Task: estimate the r²SCAN+rVV10 result for Mg5Te4S (I-4m2).
Answer: unit-cell volume (20 atoms) 617.2 Å³

Task: estimate the r2SCAN result for NaPd2Al (P4/mmm).
Answer: unit-cell volume (4 atoms) 65.44 Å³

Task: estimate the r2SCAN result for Sr2B3C12PN3 (P321).
Answer: unit-cell volume (Z = 1) 245.5 Å³ and volume per atom 11.69 Å³

Task: estimate the PET-OMat-S (machine-learned potential) result for PtNi2Al3 (P4/mmm).
Answer: unit-cell volume 77.53 Å³ and number of formula units Z 1

Task: estimate the HSE06 result for Ga4SiGeSe2 (I-4).
Answer: unit-cell volume 378.9 Å³ and number of formula units Z 2

Q: What does r2SCAN give for NaGaO2 (Pna21)?
A: The unit-cell volume is 209.6 Å³ and the number of atoms in the cell is 16.

Task: estimate the r2SCAN result for MgTc2O8 (P-3m1).
Answer: unit-cell volume (11 atoms) 177.6 Å³

Task: estimate the r2SCAN result for InGaO (P3m1).
Answer: unit-cell volume 55.56 Å³ and number of formula units Z 1

Task: estimate the r2SCAN result for InAlO3 (R-3).
Answer: unit-cell volume (hexagonal axes, Z = 6) 315.8 Å³

Task: estimate the mBEEF result for LuAu4 (I4/mmm).
Answer: unit-cell volume 191.9 Å³ and number of formula units Z 2

Task: estimate the r2SCAN result for Sr2SSe (R3m).
Answer: unit-cell volume (hexagonal axes, 12 atoms) 353.4 Å³ and volume per atom 29.45 Å³

Q: What does r2SCAN give for MgZrO3 (Pm-3m)?
A: The unit-cell volume is 68.12 Å³ and the number of formula units Z is 1.

Q: What does r²SCAN+rVV10 give for CsIn2Br4 (C2)?
A: The unit-cell volume is 1023 Å³ and the number of atoms in the cell is 28.

Q: What does r2SCAN give for Hg6In4Ga (P4/mmm)?
A: The unit-cell volume is 278.1 Å³, the number of formula units Z is 1 and the volume per atom is 25.28 Å³.

Q: What does r²SCAN+SOC give for Nb8Rh (Fmmm)?
A: The unit-cell volume is 627.6 Å³ and the number of atoms in the cell is 36.

Q: What does PET-OMat-S (machine-learned potential) give for zinc blende SiGe?
A: The unit-cell volume is 175.6 Å³, the number of formula units Z is 4 and the volume per atom is 21.95 Å³.

Task: estimate the PET-OMat-S (machine-learned potential) result for FeCo6Ga5 (Cmmm).
Answer: unit-cell volume (24 atoms) 285.2 Å³ and volume per atom 11.88 Å³

Task: estimate the PBEsol result for VFe2Si (F-43m) (remark: doubtful).
Answer: unit-cell volume 181.1 Å³, number of atoms in the cell 16 and volume per atom 11.32 Å³

Q: What does r2SCAN give for Mg3MoN4 (I-42m)?
A: The unit-cell volume is 205.6 Å³ and the number of formula units Z is 2.

Task: estimate the PET-OMat-S (machine-learned potential) result for CsYSe2 (P-3m1).
Answer: unit-cell volume 133.4 Å³ and number of formula units Z 1

Task: estimate the PBEsol result for Ge4TeSe3 (R3m).
Answer: unit-cell volume (hexagonal axes, 24 atoms) 559.4 Å³

Task: estimate the r2SCAN result for Rh (Cmcm).
Answer: unit-cell volume 223.2 Å³ and number of atoms in the cell 16

Task: estimate the PBE result for Ga3As3N8 (Pm).
Answer: unit-cell volume 182.4 Å³ and number of formula units Z 1

Task: estimate the PET-OMat-S (machine-learned potential) result for η-AuSn4 (Ccce).
Answer: unit-cell volume (Z = 4) 528.9 Å³